Computed values

crystal; space group; functional; remark; result
LaMg6Ga2; P4/mmm; r2SCAN meta-GGA; -; total magnetic moment 0.00 μB/formula unit
rhombohedral Sc4VC4Br; R-3m; r2SCAN meta-GGA; -; net magnetic moment 0.00 μB/formula unit
tetragonal Cu4SiP8; I41/a; DFT (PBEsol); -; magnetic moment 0.00 μB/formula unit
monoclinic Ni3SnO5; Pc; r2SCAN+U+rVV10; -; total magnetic moment 0.00 μB/formula unit
CsTi5Te8; C2/m; r2SCAN+rVV10; -; total magnetic moment 3.02 μB per formula unit
BaSc3N; Pm-3m; r2SCAN meta-GGA; the magnetic order is undecided; net moment 0.32 μB/formula unit
cubic ScRe; Pm-3m; DFT (PBE); -; magnetic moment per formula unit 0.00 μB
orthorhombic CdVO3; Pnma; PBE+U; -; magnetic moment per formula unit 1.0 μB
MnCoPd3Ni3; P-4m2; DFT-LDA; not the ground state; total spin moment 0.28 μB/formula unit
orthorhombic Zr2Mn3Al9; Cmcm; r2SCAN meta-GGA; -; magnetic moment 0.00 μB/formula unit
hexagonal YAl3C3; P63/mmc; r2SCAN meta-GGA; -; net moment 0.00 μB/formula unit
triclinic Os2Sb3AsTe2; P-1; r2SCAN+rVV10; -; magnetic moment per formula unit 0.00 μB
trigonal Co5NiPt3; P31m; DFT (PBEsol); another spin order may be lower; total spin moment 10.27 μB per formula unit
monoclinic Zn2Fe2Ta2O9; C2; PBE+U; another spin order may be lower; net moment 8.00 μB per formula unit
Mg2ZnF6; P321; r2SCAN meta-GGA; -; net magnetic moment 0.00 μB/formula unit
tetragonal Y2CrAlO6; P4/mmm; mTASK; not the ground state; net magnetic moment 3.0 μB per formula unit
hexagonal Ti2WC3; P63/mmc; r2SCAN meta-GGA; -; magnetic moment 0.00 μB per formula unit
tetragonal TiMoN2; P4/mmm; r2SCAN meta-GGA; -; magnetic moment per formula unit 0.00 μB
Ti2FeCd2; I4/mmm; r2SCAN meta-GGA; the magnetic order is undecided; net moment 0.00 μB/formula unit
tetragonal FeRu3; I4/mmm; PBEsol+SOC; -; net moment 0.00 μB per formula unit
orthorhombic TlPbCl3; Pnma; r2SCAN meta-GGA; -; net magnetic moment 0.00 μB/formula unit
hexagonal ReSeTe; P-6m2; DFT-LDA; -; net moment 0.00 μB/formula unit
orthorhombic Hf2Ga3; Fdd2; DFT (PBE); -; total magnetic moment 0.00 μB/formula unit
CoNiAs; Cmcm; r2SCAN meta-GGA; -; magnetic moment per formula unit 0.00 μB